DFT results

Compound; Symmetry; System; Method; Calculated band gap [eV]; experiment
CuAu-ordered Ga2SbAs; P-4m2; -; HSE06; 0.66; GaAs0.5Sb0.5 (alloy, F-43m): band gap 0.81 eV
Ag2BrCl4; C2/m, no. 12; -; HSE06; 0.46; -
AlN; F-43m; -1.5% uniaxial strain along [111]; r²SCAN; 3.84; unstrained AlN (zincblende, F-43m): band gap 5.34 eV
NaPaSe2; R-3m, no. 166; -; HSE06; 0.00; -
ordered Cd0.6Hg0.4Se; R3m, no. 160; ε_biax = +1% in the (10-10) plane; HSE06; 0.61; -
Na5ReO6; C2/m, no. 12; -; HSE06; 3.74; -
ScRe2O6; P21/c; -; HSE06; 0.00; -
Ti2V4Pd3; Fmm2, no. 42; +3% [010]/[001] shear strain; PBEsol; 0.00; -
VNbS2Se2; P-3m1, no. 164; -; LDA; 0.00; -
MgRhZn; I4mm, no. 107; -; r²SCAN; 0.00; -
LaIn(PO4)2; P-3, no. 147; -; HSE06; 6.28; -
BaAg2GeSe3S; P1, no. 1; -; HSE06; 1.13; -